Simulation summary

Mg2Si(111)/KBrO3(11-20) by r2SCAN+rVV10 -> separation work 0.912 J m⁻², smallest cross-interface atomic separation 1.87 angstrom, dipole-induced potential shift at the interface -0.588 eV
P4/nmm NdOCl(001) on P63/mmc MoSe2(0001) by r2SCAN+rVV10 -> separation work 0.254 J m⁻², smallest cross-interface atomic separation 3.57 angstrom, dipole-induced potential shift at the interface -0.0210 eV
In4Sn3O12(001)/CaMg2Bi2(0001) by r2SCAN+rVV10 -> separation work 2.15 J m⁻², smallest cross-interface atomic separation 1.92 angstrom
Pt(111)/CoSi(110) (FeSi type) stack by r2SCAN+rVV10 (remark: this method failed its lab check) -> ideal work of separation (W_sep) 4.22 J m⁻², work of adhesion (capped at twice the metal surface energy) 4.20 J m⁻²
R-3m PdCoO2(01-15) on I41/amd MoB(001) by r2SCAN+rVV10 -> separation work 2.81 J m⁻², smallest cross-interface atomic separation 1.42 angstrom, work function difference (PdCoO2 minus MoB) -0.476 eV
CuS2(100)/monoclinic Al2O3(100) by r2SCAN+rVV10 (remark: this method failed a lab check: work of separation) -> separation work 0.41 J m⁻²
KInTe2(110)/SrIn2P2(0001) by r2SCAN+rVV10 -> separation work 0.530 J m⁻², smallest cross-interface atomic separation 3.05 angstrom, dipole-induced potential shift at the interface -2.19 eV
Sc5Si3(10-10)/YNi2(110) by r2SCAN+rVV10 -> separation work 3.27 J m⁻², smallest cross-interface atomic separation 2.19 angstrom, work function difference (Sc5Si3 minus YNi2) 0.54 eV
RbCl(100)/SrGa4O7(001), coincidence cell 2 by r2SCAN+rVV10 -> separation work 0.403 J m⁻², smallest cross-interface atomic separation 2.31 angstrom, dipole-induced potential shift at the interface -1.35 eV
PbSb2O6(11-20)/CaF2(110) by r2SCAN+rVV10 -> separation work 0.796 J m⁻², smallest cross-interface atomic separation 2.01 angstrom, dipole-induced potential shift at the interface 1.59 eV
Pt2Ge3(100)/hexagonal MoTe2(0001) by r2SCAN+rVV10 (remark: this method failed a lab check: work of separation) -> separation work 1.10 J m⁻²
ThOTe(001)/SnO2(110) by r2SCAN+rVV10 -> separation work 0.394 J m⁻², smallest cross-interface atomic separation 2.89 angstrom, dipole-induced potential shift at the interface -0.805 eV
TiC(100)/Nd2O2Te(103) by r2SCAN+rVV10 (remark: this method failed a lab check: work of separation) -> separation work 0.96 J m⁻²
Ir(001)/WSi2(101) (molybdenum disilicide type) stack by r2SCAN+rVV10 (remark: this method failed its lab check) -> ideal work of separation (W_sep) 5.07 J m⁻², work of adhesion (capped at twice the metal surface energy) 5.07 J m⁻², contact angle 65 deg
Ca2Nb2O7(110)/La2Zr2O7(110) by r2SCAN+rVV10 -> separation work 2.85 J m⁻², smallest cross-interface atomic separation 1.97 angstrom, dipole-induced potential shift at the interface 1.32 eV
SnO(001)/PbSe(100) by r2SCAN+rVV10 -> separation work 0.33 J m⁻², smallest cross-interface atomic separation 3.50 angstrom
Fm-3m ThP(100) on Pnma PbCl2(100) by r2SCAN+rVV10 (remark: this method failed a lab check: work of separation) -> separation work 0.93 J m⁻²
Fm-3m BaF2(110) on I-42m Cu2ZnSiTe4(110) by r2SCAN+rVV10 -> separation work 0.39 J m⁻², smallest cross-interface atomic separation 1.99 angstrom, dipole-induced potential shift at the interface -2.23 eV
BeO(10-10)/AlGaN2(010) [wurtzite (10-10)] by r2SCAN+rVV10 -> separation work 0.97 J m⁻², smallest cross-interface atomic separation 1.70 angstrom, dipole-induced potential shift at the interface -0.02 eV
Fm-3m Cs2PbCl6(111) on P63/mmc MoTe2(0001) by r2SCAN+rVV10 -> separation work 0.289 J m⁻², smallest cross-interface atomic separation 3.83 angstrom, dipole-induced potential shift at the interface 0.579 eV
HfSe3(001)/cubic ZnS(110) by r2SCAN+rVV10 -> separation work 0.336 J m⁻², smallest cross-interface atomic separation 3.05 angstrom, dipole-induced potential shift at the interface -0.760 eV
Pm-3m LaPd3(100) on I41/a HfGeO4(001) by r2SCAN+rVV10 (remark: this method failed a lab check: work of separation) -> separation work 1.81 J m⁻²
WS2(0001)/Bi2Te2S(0001) by r2SCAN+rVV10 -> separation work 0.264 J m⁻², smallest cross-interface atomic separation 3.54 angstrom, dipole-induced potential shift at the interface 0.0703 eV
Rh(001)/LiNbO3(11−20) (lithium niobate type) stack by r2SCAN+rVV10 (remark: this method failed a lab check: a work of adhesion's change between two substrates) -> ideal work of separation (W_sep) 1.55 J m⁻², work of adhesion (capped at twice the metal surface energy) 1.55 J m⁻², contact angle 120 deg